Simulation summary

Crystal & Space group & System & Method & Remark & Result & experiment \\
\hline
tantalum niobium rhenium selenide (Ta$_{4}$NbRe$_{2}$Se$_{2}$) & #139 & - & rev-vdW-DF2 & - & atomic volume 18.0 Å³/atom & - \\
ilmenite-type CdSnO$_{3}$ & - & - & r²SCAN+D3(BJ)-ATM & - & average ε$_{∞}$ 4.314; orientationally averaged refractive index in the long-wavelength limit 2.077 & - \\
Ba$_{3}$In$_{2}$Sn$_{7}$ intermetallic & #166 & - & DFT-r2SCAN & - & heat of formation -0.41 eV/atom & - \\
OsRuN4 & P2/m & 1 + 1 superlattice & HSEsol & - & average DOS within approximately ±0.4 eV of the Fermi level 0.184 states/eV per atom & - \\
TeBr & #12 & scheme: MBD-FI, parts: chains & HSE06+MBD-FI & - & HSE06+MBD-FI chain binding energy 145 meV/Å & - \\
K3MoCl6 & P21/c & - & r²SCAN+U+rVV10 shifted to the HSE06 gap & - & refractive index along the b axis at 589 nm 1.80; refractive index at 589 nm normal to the ab plane 1.80; refractive index at 589 nm for light polarized along a 1.82 & refractive index = 1.702 (greatest principal value, N'g) \\
Ti$_{4}$GeC$_{2}$Sb & #187 & - & DFT-r2SCAN & metallic, and in good metals electrons carry most of the heat & electronic contribution to the thermal conductivity at 300 K (Wiedemann–Franz law) 31 W/(m K); Pugh's ratio B/G 1.70; longitudinal elastic wave velocity (v$_{l}$) 6.77 km s⁻¹; shear-wave speed c$_{s}$ 3.89 km s⁻¹; mean sound velocity v$_{m}$ 4.32 km s⁻¹; Debye characteristic temperature 532 K; κ$_{L}$,min 1.4 W/(m K) & - \\
sodium molybdenum bromide (Na$_{6}$MoBr$_{12}$) & #148 & - & r²SCAN+rVV10 shifted to the HSE06 gap & - & calculated absorption onset energy minus bandgap 0.08 eV; optical absorption edge at 10 μm⁻¹ (direct transitions only) 1.46 eV; coefficient of direct absorption for 589 nm light 30 per μm; limiting efficiency of a 0.5-micrometre-thick solar cell based on the direct absorption spectrum 30.3 % & - \\
Sr$_{3}$SiO (010)/RbAlF$_{4}$ (001) & - & - & r²SCAN+rVV10 & - & separation work 0.60 J m⁻²; shortest distance across the interface 2.50 Å; interface dipole potential 3.40 eV & - \\
La$_{3}$(BO$_{3}$)S$_{3}$ & #2 & electron carriers & r²SCAN+SOC & - & thermoelectric power at 300 K and a carrier density of 1e+18 cm⁻³ -502 μV K⁻¹; thermoelectric power at 300 K and a carrier density of 1e+19 cm⁻³ -304 μV K⁻¹; thermoelectric power at 300 K and a carrier density of 1e+20 cm⁻³ -112 μV K⁻¹; thermoelectric power at 300 K and a carrier density of 1e+21 cm⁻³ -14 μV K⁻¹ & - \\
Cu$_{2}$CdSnSe$_{2}$S$_{2}$ & #42 & S-site F, under the most favorable growth conditions for the defect & r²SCAN with HSE06 band edges & further charges may be stable & formation energy with the Fermi level at midgap 0.98 eV & - \\
Co5NiGa6 & Cmmm & - & DFT-r2SCAN & - & C$_{44}$ 113 GPa; C$_{55}$ 113 GPa; C$_{66}$ 45.6 GPa & - \\
Ti3GaC2 & P63/mmc & C 1s core level, reference: graphite, in space group 194 & DFT-r2SCAN & - & XPS binding energy referenced to E$_{F}$ 281.60 eV; XPS chemical shift -2.80 eV; core-level shift in the initial-state approximation -1.56 eV; core-level shift due to final-state effects -1.24 eV & - \\
rubidium zinc fluoride (Rb$_{2}$ZnF$_{6}$) & #225 & - & r²SCAN+SOC & - & magnetocrystalline anisotropy K -0.0063 MJ/m³; MCA energy -0.0060 meV per magnetic atom & - \\
Pt3Sn(111) on ZrO2(210) (polar orthorhombic hafnia structure) & - & - & r²SCAN+rVV10 & this method failed a lab check: a work of adhesion's change between two substrates & ideal work of separation (W$_{sep}$) 1.28 J m⁻²; W$_{ad}$ (capped at 2γ_metal) 1.28 J m⁻²; angle of contact 105 deg & - \\
Ga$_{2}$AlAsTe$_{3}$ & #8 & - & r²SCAN+rVV10 & - & bulk elastic modulus 44 GPa & - \\